Within r2SCAN+rVV10 shifted to the HSE06 gap, PbNaCl3 [Cmcm] is found to have a refractive index at 589 nm (along a) of 1.98, a refractive index at 589 nm (along b) of 2.00 and a refractive index at 589 nm (along c) of 1.97.
Cs3TlO2 [Pmmn] was studied in r2SCAN+rVV10 shifted to the HSE06 gap, where its refractive index at 589 nm (along a) equals 1.49, its refractive index at 589 nm (along b) equals 2.24 and its refractive index at 589 nm (along c) equals 2.18.
Sr3As4 [Fdd2] was studied in r2SCAN+rVV10 shifted to the HSE06 gap, where its refractive index at 589 nm (along a) equals 4.62, its refractive index at 589 nm (along b) equals 3.35 and its refractive index at 589 nm (along c) equals 3.07.
Within r2SCAN+rVV10 shifted to the HSE06 gap, GdKSiSe4 [P2_1] is found to have a refractive index at 589 nm (nearly perpendicular to the ab plane) of 2.35, a refractive index at 589 nm (along b) of 2.44 and a refractive index at 589 nm (at 3° from a) of 2.49.
C12H14Cl2I4N2Pb [P2_1/c] was studied in r2SCAN+rVV10 shifted to the HSE06 gap, where its refractive index at 589 nm (along b) equals 1.99, its refractive index at 589 nm (at 36° from a) equals 2.13 and its refractive index at 589 nm (at 46° from c) equals 2.19.
C7H4N2O2 [P2_12_12_1] was studied in r2SCAN+rVV10 shifted to the HSE06 gap, where its refractive index at 589 nm (along a) equals 1.99, its refractive index at 589 nm (along b) equals 1.98 and its refractive index at 589 nm (along c) equals 1.89.
Within r2SCAN shifted to the HSE06 gap, SnMg2Rb3F9 [P-3m1] is found to have a refractive index at 589 nm (across c) of 1.59 and a refractive index at 589 nm (along c) of 1.58.
C16H18N4O2 [P-1] was studied in r2SCAN+rVV10 shifted to the HSE06 gap, where its refractive index at 589 nm (at 14° from b) equals 1.55, its refractive index at 589 nm (at 26° from a) equals 1.88 and its refractive index at 589 nm (at 26° from c) equals 1.91.
Within r2SCAN+U shifted to the HSE06 gap, MnSr2O4 [P2_1/c] is found to have a refractive index at 589 nm (along c) of 1.97, a refractive index at 589 nm (perpendicular to the bc plane) of 2.04 and a refractive index at 589 nm (along b) of 2.06.
Li2SeCl6 [R-3] was studied in r2SCAN+rVV10 shifted to the HSE06 gap, where its refractive index at 589 nm (across c) equals 2.36 and its refractive index at 589 nm (along c) equals 2.30.
Within r2SCAN+rVV10 shifted to the HSE06 gap, Bi3TmTl4S8 [R-3m] is found to have a refractive index at 589 nm (across c) of 3.92 and a refractive index at 589 nm (along c) of 4.12.
Within r2SCAN+rVV10 shifted to the HSE06 gap, Sn4OSe3 [Pmn21] is found to have a refractive index at 589 nm (along a) of 4.22, a refractive index at 589 nm (along b) of 4.10 and a refractive index at 589 nm (along c) of 3.96.